Simulation summary

Within hybrid DFT (HSE06), the (0001) surface of CaAl2Si2-type BaMg2As2 in P-3m1 (ending in Mg over As, from the bulk band edges) is found to have a surface electron affinity of 2.55 eV. a (001)-oriented Hf2N2S surface in Immm, #71 (a half-occupied layer of S termination above Hf, from the bulk band edges) was studied in DFT (r2SCAN), where its surface electron affinity equals 4.05 eV. Within hybrid DFT (HSE06), a (001)-oriented La3NS3 surface in Pnma, #62 (a half-occupied layer of S termination above S, from the bulk band edges) is found to have a surface electron affinity of 3.80 eV. Within DFT (r2SCAN), a (211)-oriented ScCu2O4 surface in I41/a, #88 (O termination above Cu, from the bulk band edges) is found to have a surface electron affinity of 5.44 eV. The (20-1) surface of KCr5S8 in C2/m (ending in half a plane of K over CrS, from the bulk band edges) was studied in DFT (r2SCAN), where its surface electron affinity equals 3.35 eV. a (011)-oriented AlCuSeS surface in I212121, #24 (Se termination above Al, from the bulk band edges) was studied in hybrid DFT (HSE06), where its surface electron affinity equals 3.46 eV. The (010) surface of PbCd2ZnSe4 in Cm (8.5 Å film) was studied in DFT (r2SCAN), where its surface electron affinity equals 3.69 eV. The (101) surface of Ge5Te4Se in C2/m (ending in Ge5Te4Se over Ge5Te4Se, from the bulk band edges) was studied in hybrid DFT (HSE06), where its surface electron affinity equals 3.75 eV. a (10-10)-oriented ZnS surface in P3m1, #156 (ZnS (out of Zn3S3) termination above Zn2S2, from the bulk band edges) was studied in DFT (r2SCAN), where its surface electron affinity equals 3.63 eV. Experiment gives ZnS (cubic, F-43m) a surface electron affinity of 3.9 eV (298 K). Within hybrid DFT (HSE06), a (11-20)-oriented KICl2 surface in P63/mmc, #194 (10.0 Å thick) is found to have a surface electron affinity of 3.42 eV. A sheet of HgTeSe2 in C2/m (2 layers) was studied in r2SCAN+D3(BJ), where its surface electron affinity equals 4.08 eV. Within hybrid DFT (HSE06), a (20-1)-oriented α-Ti4Bi2O11 surface (O (out of BiTiO2) termination above BiTiO (out of BiTiO2) and O, from the bulk band edges) is found to have a surface electron affinity of 3.27 eV. a (001)-oriented VScO3 surface in Pnma, #62 (O termination above 2 O and Sc, from the bulk band edges) was studied in r2SCAN+U, where its surface electron affinity equals 3.24 eV. Within DFT (r2SCAN), a (100)-oriented double perovskite MgBa2TeO6 surface (a half-occupied layer of Ba termination above O, from the bulk band edges) is found to have a surface electron affinity of 1.29 eV. The (11-2) surface of Na3CoO3 in P-1 (ending in Na over O, from the bulk band edges) was studied in r2SCAN+U, where its surface electron affinity equals 1.67 eV. A 2D form of SrH2S2 (bilayer, 180° twist, H on top of S) was studied in PBEsol+D3(BJ), where its electron affinity equals 1.42 eV. Within DFT (r2SCAN), the (110) surface of LuCrO4 in I41/amd (4.9 Å film) is found to have a surface electron affinity of 5.19 eV. Within DFT (r2SCAN), a (001)-oriented orthorhombic SnF2 surface (F termination above Sn, from the bulk band edges) is found to have a surface electron affinity of 2.28 eV. Within r2SCAN+rVV10, a (010)-oriented Al2SrTe2Se2 surface in Cccm, #66 (a half-occupied layer of Sr termination above Te, from the bulk band edges) is found to have a surface electron affinity of 1.95 eV. Within hybrid DFT (HSE06), a (01-12)-oriented MgB9N surface in R-3m, #166 (Mg (out of MgN) termination above N (out of MgN) and B, from the bulk band edges) is found to have a surface electron affinity of 2.77 eV. The (0001) surface of In2Se in P63/mmc (5.6 Å film) was studied in DFT-LDA, where its surface electron affinity equals 3.81 eV. Within hybrid DFT (HSE06), a (100)-oriented Zn2CdSSe2 surface in I-4m2, #119 (10.0 Å thick) is found to have a surface electron affinity of 3.74 eV. Within hybrid DFT (HSE06), a (10-11)-oriented CrKO2 surface in R-3m, #166 (a half-occupied layer of K termination above O, from the bulk band edges) (remark: The ionisation energy lies outside the usual range, so it may be wrong) is found to have a surface electron affinity of -2.05 eV. a (111)-oriented β-PbF2 surface (F termination above Pb, from the bulk band edges) was studied in DFT (r2SCAN), where its surface electron affinity equals 2.09 eV.